Simulation summary

r2SCAN meta-GGA gives tetragonal Ru2GeSi [P4/mmm] a field gradient Vzz (Ru) of 0.70 ×10²¹ V/m², a field gradient's asymmetry (Ru) of 0.85, a quadrupole coupling size (Ru) of 7.75 MHz, a highest NQR line (Ru) of 2.10 MHz, a field gradient Vzz (Ge) of -0.40 ×10²¹ V/m² and a field gradient's asymmetry (Ge) of 0.00.
r2SCAN meta-GGA gives tetragonal Co2TbGe2 [I4/mmm] an electrons per atom (filled shells, Tb 5d) of 2.2, a band centre from the Fermi level (filled shells, Tb 5d) of -2.83 eV, an electrons per atom (filled shells, Co 3d) of 7.9, a band centre from the Fermi level (filled shells, Co 3d) of -1.92 eV, an electrons per atom (filled shells, Ge 4s) of 1.4 and a band centre from the Fermi level (filled shells, Ge 4s) of -9.42 eV.
r2SCAN meta-GGA predicts that cubic Pd20La3Si6 [Fm-3m] has an electrons per atom (filled shells, La 5d) of 2.0, a band centre from the Fermi level (filled shells, La 5d) of -3.14 eV, an electrons per atom (filled shells, La 4f) of 0.2, a band centre from the Fermi level (filled shells, La 4f) of -2.75 eV, an electrons per atom (filled shells, Pd 4d) of 9.3 and a band centre from the Fermi level (filled shells, Pd 4d) of -3.26 eV.
r2SCAN meta-GGA predicts that rhombohedral CuPd4Mg3 [R-3m] has an interband ε2 (0.5 eV) of 84, an interband ε2 (0.75 eV) of 38, an interband ε2 (1 eV) of 22, an interband ε2 (1.25 eV) of 13, an interband ε2 (1.5 eV) of 14 and an interband ε2 (2 eV) of 13.
r2SCAN meta-GGA gives cubic GaV6Si [Pm-3] a field gradient Vzz (V) of 3.17 ×10²¹ V/m², a field gradient's asymmetry (V) of 0.25, a quadrupole coupling size (V) of 3.98 MHz, a highest NQR line (V) of 0.849 MHz, a field gradient Vzz (Ga) of 0.00 ×10²¹ V/m² and a field gradient Vzz (Si) of 0.00 ×10²¹ V/m².
DFT-LDA predicts that Nb2GeC MAX phase [P63/mmc] (on the lattice of Nb2AuC) has a density of states within about 0.2 eV of the Fermi level of 0.478 states/eV per atom.
r2SCAN meta-GGA predicts that trigonal U2PH2Se [P-3m1] has a band centre from the Fermi level (filled shells, H 1s) of -4.52 eV, an electrons per atom (filled shells, Se 4p) of 4.3 and a band centre from the Fermi level (filled shells, Se 4p) of -3.95 eV.
the study of a defect in HSE06 (in r²SCAN's lattice) predicts that a substitutional K impurity at the Ba site in rhombohedral PaInBa2O6 [R-3] has a defect's donor level by HSE06, below the conduction-band bottom of 4.93 eV, a defect's acceptor level by HSE06, above the valence-band top of 0.30 eV and a defect's deepest level by HSE06, from the nearer band edge of 0.30 eV.